CsVI₃ (space group P6₃/mmc, No. 194) by r2SCAN+U+rVV10 => antiferromagnetic transition temperature 27 K, magnetic transition temperature (MFA) 250 K, Curie–Weiss θ -259 K [experiment: Néel temperature = 32 K (CsNiCl3 type, interchain ordering)]
Heusler TiRu₂Al by r²SCAN => c44 99.04 GPa, isotropic Poisson ratio (VRH) 0.306, polycrystalline P-wave velocity 6.592 km s⁻¹, shear sound speed (polycrystalline) 3.488 km s⁻¹, Debye temperature (elastic) 483.2 K
Sr₈PtAu₂N (space group P2/m, No. 10) by r²SCAN => density of states at the Fermi level with spin-orbit coupling 0.52 per eV per atom
C20H40Cl2CoN8O6 (space group P-1) by r2SCAN+rVV10 => net spin moment 0.0 μ_B/atom
scheelite strontium tungstate (space group I4₁/a, No. 88) by revTPSS => calculated bandgap energy 4.6 eV
Ca3PdZn3 (space group C2/m) by r²SCAN => real part ε1 of the complex permittivity for 633 nm light -10, ε2 at 633 nm 9.2
TeO3 (space group Pnna), holes by r2SCAN + SOC => S (300 K, doping 1e+18 cm⁻³) 658 uV/K, S (300 K, doping 1e+19 cm⁻³) 460 uV/K, S (300 K, doping 1e+20 cm⁻³) 266 uV/K, S (300 K, doping 1e+21 cm⁻³) 108 uV/K
Rb₂PdH₄ (space group P4₂/mnm, No. 136) by r²SCAN => calculated bandgap energy 3.3 eV